Simulation summary

r2SCAN meta-GGA gives the Y-Cu-Zn compound YCu3Zn2 (space group P6/mmm) a V_zz(Y) of 1.40 ×10²¹ V/m², a quadrupole asymmetry parameter for yttrium of 0.00, a V_zz(Cu) of -1.90 ×10²¹ V/m², a quadrupole asymmetry parameter for copper of 0.94, an absolute value of the nuclear quadrupole coupling constant of copper of 10.1 MHz and a highest ν_NQR(Cu) of 5.74 MHz.

r2SCAN meta-GGA predicts that the Nd-Ni-Al compound Nd2Ni2Al (space group Immm) has a V_zz(Ni) of 4.93 ×10²¹ V/m², a quadrupole asymmetry parameter for nickel of 0.17, an absolute value of the nuclear quadrupole coupling constant of nickel of 19.3 MHz, a highest ν_NQR(Ni) of 9.71 MHz, a V_zz(Al) of 1.61 ×10²¹ V/m² and a quadrupole asymmetry parameter for aluminum of 0.69.

r2SCAN meta-GGA predicts that the Mg-Pt-Cu compound Mg2Pt5Cu (space group I4/mmm) has a V_zz(Mg) of 0.68 ×10²¹ V/m², a quadrupole asymmetry parameter for magnesium of 0.44, an absolute value of the nuclear quadrupole coupling constant of magnesium of 3.26 MHz, a highest ν_NQR(Mg) of 0.945 MHz, a V_zz(Cu) of -2.07 ×10²¹ V/m² and a quadrupole asymmetry parameter for copper of 0.00.

r2SCAN+rVV10 gives Cs8Au3Cl4F (space group R-3m) a V_zz(F) of 0.158 ×10²¹ V/m².

r2SCAN meta-GGA gives the Ca-Au-Sn compound Ca2Au8Sn (space group C2/m) a V_zz(Ca) of 2.53 ×10²¹ V/m², a quadrupole asymmetry parameter for calcium of 0.44, an absolute value of the nuclear quadrupole coupling constant of calcium of 2.49 MHz, a highest ν_NQR(Ca) of 0.524 MHz, a V_zz(Sn) of -16.0 ×10²¹ V/m² and a quadrupole asymmetry parameter for tin of 0.36.

r2SCAN meta-GGA predicts that NbFeNi (space group Imma) has a V_zz(Nb) of -1.50 ×10²¹ V/m², a quadrupole asymmetry parameter for niobium of 0.59, an absolute value of the nuclear quadrupole coupling constant of niobium of 11.6 MHz, a highest ν_NQR(Nb) of 1.87 MHz, a V_zz(Fe) of -4.05 ×10²¹ V/m² and a quadrupole asymmetry parameter for iron of 0.25.

r2SCAN+rVV10 gives Tl2ThI4Br2 (space group C2/m) a V_zz(Tl) of -3.97 ×10²¹ V/m², a quadrupole asymmetry parameter for thallium of 0.23, a V_zz(Th) of -17.4 ×10²¹ V/m², a quadrupole asymmetry parameter for thorium of 0.40, an absolute value of the nuclear quadrupole coupling constant of thorium of 1311 MHz and a highest ν_NQR(Th) of 382 MHz.

r2SCAN meta-GGA gives calcium ruthenium boride (CaRu2B6) (space group Immm) a V_zz(Ca) of -1.22 ×10²¹ V/m², a quadrupole asymmetry parameter for calcium of 0.22, an absolute value of the nuclear quadrupole coupling constant of calcium of 1.20 MHz, a highest ν_NQR(Ca) of 0.256 MHz, a V_zz(Ru) of 6.52 ×10²¹ V/m² and a quadrupole asymmetry parameter for ruthenium of 0.94.

r2SCAN meta-GGA gives the Ta-Nb-Sn compound Ta14NbSn (space group Cmmm) a V_zz(Nb) of 11.7 ×10²¹ V/m², a quadrupole asymmetry parameter for niobium of 0.08, an absolute value of the nuclear quadrupole coupling constant of niobium of 90.3 MHz, a highest ν_NQR(Nb) of 15.0 MHz, a V_zz(Sn) of -3.44 ×10²¹ V/m² and a quadrupole asymmetry parameter for tin of 0.97.

r2SCAN meta-GGA predicts that LaBTeO5 (space group Pbca) has a V_zz(La) of 5.59 ×10²¹ V/m², a quadrupole asymmetry parameter for lanthanum of 0.91, an absolute value of the nuclear quadrupole coupling constant of lanthanum of 27.8 MHz, a highest ν_NQR(La) of 5.43 MHz, a V_zz(B) of 2.61 ×10²¹ V/m² and a quadrupole asymmetry parameter for boron of 0.38.

r2SCAN meta-GGA gives Gd2ThMg (space group P4/mmm) a V_zz(Gd) of 2.15 ×10²¹ V/m², a quadrupole asymmetry parameter for gadolinium of 0.02, an absolute value of the nuclear quadrupole coupling constant of gadolinium of 66.1 MHz, a highest ν_NQR(Gd) of 33.1 MHz, a V_zz(Th) of -2.73 ×10²¹ V/m² and a quadrupole asymmetry parameter for thorium of 0.47.

r2SCAN meta-GGA predicts that La21Mn8C12Sb7 (space group Fm-3m) has a V_zz(Mn) of 4.76 ×10²¹ V/m², a quadrupole asymmetry parameter for manganese of 0.76, an absolute value of the nuclear quadrupole coupling constant of manganese of 38.0 MHz, a highest ν_NQR(Mn) of 10.4 MHz, a V_zz(C) of 1.32 ×10²¹ V/m² and a quadrupole asymmetry parameter for carbon of 0.57.

r2SCAN+rVV10 predicts that silver mercury indium bromide (AgHgInBr4) (space group C2/m) has a V_zz(Ag) of -3.68 ×10²¹ V/m², a V_zz(In) of 6.13 ×10²¹ V/m², a quadrupole asymmetry parameter for indium of 0.37, an absolute value of the nuclear quadrupole coupling constant of indium of 114 MHz and a highest ν_NQR(In) of 18.8 MHz.

r2SCAN+rVV10 gives C6H8CuN10O2 (space group P21/c) a V_zz(Cu) of -14.1 ×10²¹ V/m², a quadrupole asymmetry parameter for copper of 0.21, an absolute value of the nuclear quadrupole coupling constant of copper of 75.2 MHz, a highest ν_NQR(Cu) of 37.9 MHz, a V_zz(O) of -12.1 ×10²¹ V/m² and a quadrupole asymmetry parameter for oxygen of 0.71.

r2SCAN meta-GGA predicts that the Nb-Rh-Au compound Nb2RhAu (space group P4/mmm) has a V_zz(Rh) of -3.59 ×10²¹ V/m² and a quadrupole asymmetry parameter for rhodium of 0.00.

r2SCAN meta-GGA gives the Mg-Cu-In compound MgCu6In (space group Amm2) a V_zz(Mg) of 0.10 ×10²¹ V/m², a quadrupole asymmetry parameter for magnesium of 0.39, an absolute value of the nuclear quadrupole coupling constant of magnesium of 0.501 MHz, a highest ν_NQR(Mg) of 0.146 MHz, a V_zz(In) of -1.19 ×10²¹ V/m² and a quadrupole asymmetry parameter for indium of 0.64.